Calculated properties

Ge1 O8 Si1 Zr2 (I$\bar{4}$m2) by HSE (remark: without LO-TO splitting) => highest optical phonon frequency at Γ 982 1/cm
glassy Ta$_{0.87}$Te$_{0.13}$O$_{2.43}$ by r2SCAN+rVV10 (remark: a learned potential made the glass) => amorphous limit of thermal conductivity (Cahill–Pohl) at room temperature 0.69 W m⁻¹ K⁻¹, Cahill–Pohl κ$_{min}$ in the high-temperature limit 0.73 W m⁻¹ K⁻¹, longitudinal wave velocity 3.65 km s⁻¹, v$_T$ 2.09 km s⁻¹
hcp Ca (P63/mmc) by LDA => mean carrier speed at the Fermi energy 2.755 10⁵ m/s, G$_{VRH}$ 10.25 GPa, E$_{Hill}$ 26.16 GPa, structural energy difference ΔE relative to the fcc phase -0.58 meV/atom, polycrystalline Poisson's ratio ν (Hill average) 0.277, polycrystalline longitudinal elastic wave velocity v$_l$ 4.371 km s⁻¹ [experimental value: Ca (Fm-3m): Young's modulus 19.61 GPa (sublimed calcium, Martens mirror extensometer), Poisson's ratio 0.31 (348 K); Ca (fcc, Fm-3m): shear modulus 7.4 GPa; Ca (α (Cu type, fcc), Fm-3m): longitudinal speed of sound 4180 m/s]
(112) Ag1 Ge2 Pd1 Sr1 surface (I$\bar{4}$m2), outermost layer Ge, subsurface SrPdAg by r²SCAN => out-of-plane displacement of outer germanium atoms (positive away from the slab centre) 0.03 angstrom
KSbO3-type Bi$_3$Ru$_3$O$_{11}$ by r²SCAN => magnetic moment 0.04 μ_B/atom
gamma-gallium selenide (R3m) by LDA (remark: doubtful: it includes the strain energy of another functional's geometry) => ΔH$_f$ -0.56 eV atom⁻¹ [experimental value: GaSe (phase not stated): formation enthalpy -145 kJ/mol, or -0.7514 eV/atom (single crystal, 298.15 K, combustion and synthesis calorimetry)]
amorphous Ge20Te67Se13 by r2SCAN with HSE06's shift (remark: a learned potential made the glass) => refractive index at 1550 nm 4.190
Ga5P2AsSb2 (I-4m2), -1% biaxial strain in the (001) plane by LDA => computed minimum direct band gap 0.251 eV